Computed values

LaSc3Fe (space group Pm-3m) by DFT (r2SCAN) => calculated E_gap 0.00 eV